Calculated properties

Mn2WO6 (P6_322) was studied in r²SCAN+U+rVV10, where its total spin moment per formula unit equals 2.00 μB.